Calculated properties

r2SCAN+rVV10 run on ZnInGaO4 (R3m) finished: density = 6.45 g/cm^3, energy relative to competing phases = 24 meV/atom, cohesion energy = 4.61 eV atom⁻¹ [experiment: ZnInGaO4 (amorphous): density 5.9 g/cm³ (film, X-ray reflectivity)]